DFT results

NiSiP2 (P-4m2), -0.5% biaxial strain in the (001) plane | PBEsol+DMFT | electronic heat capacity coefficient γ: 4.452 mJ/(mol K²)
MgZr2Mo (P4/mmm) | PBEsol+DMFT | electronic heat capacity coefficient γ: 8.924 mJ/(mol K²)
Rh5Co (P4/mmm), -3% uniaxial strain along [001] | PBEsol+DMFT | electronic heat capacity coefficient γ: 39.906 mJ/(mol K²)
Mg3Co4Si4 (I-43m) | PBEsol+DMFT | electronic heat capacity coefficient γ: 11.81 mJ/(mol K²)
Rh2In2Sn (P-3m1) | PBEsol+DMFT | electronic heat capacity coefficient γ: 5.265 mJ/(mol K²)
Zr2Ti2N3 (C2/m) | PBEsol+DMFT | electronic heat capacity coefficient γ: 9.429 mJ/(mol K²)
VTe2 (vanadium(IV) telluride) (P6_3mc), +2.25% biaxial strain in the (0001) plane, other dimensions held | PBEsol+DMFT | electronic heat capacity coefficient γ: 17.844 mJ/(mol K²)
MgNbCo2 (P4/mmm), (110) surface, 4.3 Å film | PBEsol+DMFT | electronic heat capacity coefficient γ: 14.120 mJ/(mol K²)
VMn2Zn(110) slab (P4/mmm), 4.1 Å film | PBEsol+DMFT | electronic heat capacity coefficient γ: 64.96 mJ/(mol K²)
VPd5 (Cmmm), (100) surface, 3.8 Å film | PBEsol+DMFT | electronic heat capacity coefficient γ: 31.806 mJ/(mol K²)
Ru3Al2B2 (Cmmm) | PBEsol+DMFT | electronic heat capacity coefficient γ: 8.554 mJ/(mol K²)
TaVGe (Imma) | PBEsol+DMFT | electronic heat capacity coefficient γ: 6.372 mJ/(mol K²)
AgCo (P4/mmm) | PBEsol+DMFT | electronic heat capacity coefficient γ: 114.50 mJ/(mol K²)
Rh5Co7 (P3m1) | PBEsol+DMFT | electronic heat capacity coefficient γ: 157.9 mJ/(mol K²)
MoIr3 (P6_3/mmc), -1.5% uniaxial strain along [1-100] | PBEsol+DMFT | electronic heat capacity coefficient γ: 7.136 mJ/(mol K²)
TaRh2Zn (Pmmm) | PBEsol+DMFT | electronic heat capacity coefficient γ: 5.084 mJ/(mol K²)